{"formula": "Li2MgHf2N4", "sg": "P3m1", "case": "neutral N vacancy (V_N), nitrogen chemical potential at its upper limit", "xc": "DFT-r2SCAN", "E_form [eV]": 2.68}
{"formula": "amorphous Ta48Hf40Si12 oxide", "xc": "DFT-r2SCAN", "remark": "a learned potential made the glass", "total dielectric constant (electronic + ionic)": 15.041}
{"formula": "Ba3YB9O18", "sg": "P6_3/m", "xc": "DFT-r2SCAN", "m_e* in the ab plane [mₑ]": 0.68, "effective electron mass in the c direction [mₑ]": 0.40}
{"formula": "LT-TiPtGe", "case": "shear strain of +2.4% between the [001] and [110] directions", "xc": "MS2", "hole effective mass m_h* harmonically averaged over directions [mₑ]": 0.651}
{"formula": "Sb4STe5", "case": "neutral Sb vacancy (V_Sb) (next to 2 S and 4 Te) in a sheet, 40-atom simulation cell", "xc": "DFT (LDA)", "work function Φ [eV]": 4.51}
{"formula": "CoIrZn2", "sg": "I4/mmm", "case": "double counting: fixed, bands: r2scan, kelvin: 600", "xc": "r²SCAN+DMFT at 600 K with a fixed double counting", "share of the density of states projected onto magnetic ions at the poorer gap edge in dynamical mean-field theory (0 if there is no gap or a wide band sets it) [%]": 0.00}
{"formula": "PbSnSSe", "sg": "P2/m", "xc": "DFT-PBEsol", "minimum optical phonon frequency ω_min at the Γ point (imaginary modes negative) [1/cm]": -49.84}
{"formula": "Zr3NiPt2Zn2Al", "sg": "Amm2", "xc": "DFT-r2SCAN", "absolute value of eQV_zz/h at the zinc nucleus [MHz]": 2.96, "Zn NQR frequency ν_NQR (highest line) [MHz]": 0.811, "electric field gradient V_zz at Al [×10²¹ V/m²]": -0.48, "absolute value of eQV_zz/h at the aluminum nucleus [MHz]": 1.69, "Al NQR frequency ν_NQR (highest line) [MHz]": 0.503}
{"formula": "3R-MoSeS", "sg": "R3m", "case": "neutral Se vacancy (V_Se), selenium chemical potential at its upper limit", "xc": "r²SCAN+rVV10", "energy of formation with atoms fixed at their unrelaxed positions [eV]": 3.02, "change in total magnetic moment [μ_B]": 0.0}
{"formula": "CoMn3B2", "sg": "Fmm2", "case": "at the lattice parameters of PdMn3B2", "xc": "DFT-PBEsol", "minimum optical phonon frequency ω_min at the Γ point (imaginary modes negative) [1/cm]": 66.15}
{"formula": "Ca2BN2Cl", "sg": "R-3m", "xc": "r²SCAN + spin-orbit coupling", "SOC-induced valence-band spin splitting [meV]": 0.00, "spin-splitting coefficient α_VB [eV Å]": 0.00, "SOC-induced conduction-band spin splitting [meV]": 0.00, "spin-splitting coefficient α_CB [eV Å]": 0.00}
{"formula": "ZrS2", "sg": "R-3m", "xc": "r²SCAN + spin-orbit coupling", "remark": "The undoped crystal's own electrons and holes change the coefficient by 10 μV/K or more up to 10¹⁸ per cm³ at 900 K, and the second set's often at heavier doping and lower temperature too. Those values hang on the gap, and on giving electrons and holes the same relaxation time. r2SCAN usually makes a gap too narrow. HSE06 gives these bands a gap of 1.62 eV", "intrinsic S at T = 600 K (DOS scattering model) [μV/K]": -163, "intrinsic S at T = 900 K (DOS scattering model) [μV/K]": -59}
{"formula": "Cu2TiSe3", "sg": "C2/m", "xc": "DFT-r2SCAN", "conduction-band density-of-states effective mass [mₑ]": 2.7, "effective density of states at the conduction band edge at room temperature [cm^-3]": 1.1e+20, "energy distance from the lowest conduction band to the next [eV]": 0.33, "effective mass of a hole (m*_h) [mₑ]": 0.66, "m_h* (DOS) [mₑ]": 1.1, "valence-band effective DOS at room temperature [cm^-3]": 2.7e+19}
{"formula": "Ac2CoPuO8", "sg": "P-1", "xc": "r²SCAN+U", "nearest-neighbour bond length d(Co–O) [angstrom]": 1.80, "nearest-neighbour bond length d(Pu–O) [angstrom]": 1.86, "nearest-neighbour bond length d(Ac–O) [angstrom]": 2.45}
{"formula": "In2Ga5As7", "sg": "R3m", "xc": "DFT-r2SCAN", "average volume per atom [A^3/atom]": 24.4}
{"formula": "LaZrNi2Ge2", "sg": "P-3m1", "xc": "DFT-r2SCAN", "shear modulus μ [GPa]": 61.7, "elastic modulus [GPa]": 157, "Poisson's ratio": 0.27, "crystallographic density D_x [g cm⁻³]": 7.42, "bulk modulus [GPa]": 115, "universal anisotropy": 0.36}